Calculated properties

Q: What does strained cells' levels (r2SCAN, without spin-orbit coupling) give for In4Te2S (Pnnm, #58) (temperature: 300, bands: hse06, carriers: electrons, doping: 19)?
A: The electrons' deformation potential is 1.8 eV.

Q: What does strained cells' levels (r2SCAN, without spin-orbit coupling) give for 1T-SnSe2 (P-3m1, #164) (temperature: 600, bands: hse06, carriers: electrons, doping: 19)?
A: The electrons' deformation potential is 2.0 eV.